crystal & symmetry & method & result \\
\hline
F6HgK2Rb & P21/c & r2SCAN & absolute value of the spin moment μS at the Hg site (SOC included) 0.34 μ_B \\
Ti2AuGa & P4/mmm & r2SCAN & absolute value of the spin moment μS at the Ti site (SOC included) 0.76 μ_B; net μ_spin (SOC) 1.84 μB per formula unit \\
NpSn2Te6Tl3 & C2/m & r2SCAN+rVV10 & absolute value of the spin moment μS at the Np site (SOC included) 3.16 μ_B \\
Cl6CuPbTl2 & I4mm & r2SCAN+rVV10 & absolute value of the spin moment μS at the Cu site (SOC included) 0.18 μ_B \\
BiNiO3 & R3 & r2SCAN+U & absolute value of the spin moment μS at the Ni site (SOC included) 1.67 μ_B \\
TlIn2WF8 & C2/m & r2SCAN+U & absolute value of the spin moment μS at the W site (SOC included) 0.91 μ_B \\
Br8MnPbSr2 & P2/m & r2SCAN+U+rVV10 & absolute value of the spin moment μS at the Mn site (SOC included) 4.58 μ_B \\
FeHf6Zn5 & Immm & r2SCAN & absolute value of the spin moment μS at the Hf site (SOC included) 0.12 μ_B; absolute value of the spin moment μS at the Fe site (SOC included) 1.76 μ_B; net μ_spin (SOC) 0.32 μB per formula unit \\
NbTe2 & P-6m2 & r2SCAN+rVV10 & absolute value of the spin moment μS at the Nb site (SOC included) 0.52 μ_B; net μ_spin (SOC) 0.36 μB per formula unit \\
Br9Cs3Pu2 & P-3m1 & r2SCAN+U & absolute value of the spin moment μS at the Pu site (SOC included) 4.59 μ_B \\
Ba3Cu2HgO6 & P4/mmm & r2SCAN+U & absolute value of the spin moment μS at the Cu site (SOC included) 0.55 μ_B \\
AgIn2MnTe4 & Fmm2 & r2SCAN+rVV10 & absolute value of the spin moment μS at the Mn site (SOC included) 4.34 μ_B; net μ_spin (SOC) 4.86 μB per formula unit \\
BiTi6V & Amm2 & r2SCAN & absolute value of the spin moment μS at the V site (SOC included) 1.96 μ_B \\
MnRbS4Th & P-1 & r2SCAN+rVV10 & absolute value of the spin moment μS at the Mn site (SOC included) 3.41 μ_B \\
filled skutterudite Fe4Sb12Sr & - & r2SCAN & absolute value of the spin moment μS at the Fe site (SOC included) 1.47 μ_B \\
EuPtSn & Pnma & r2SCAN & absolute value of the spin moment μS at the Eu site (SOC included) 6.70 μ_B \\